Calculated properties

| formula | theory | remark | n-SBH [eV] | p-SBH [eV] |
|---|---|---|---|---|
| P63/mmc Hf(0001) on P63/mmc LaSeF(10-10), fit 2 | r²SCAN+rVV10 with HSE06 band edges | this method failed a lab check: a barrier's change between two metals on one substrate | 0.00863 | 2.44 |
| Pnma TiSi(210) on I4/mmm Ca4P2O(001) | r²SCAN+rVV10 with HSE06 band edges | this method failed a lab check: a barrier's change between two metals on one substrate | 0.54 | 1.49 |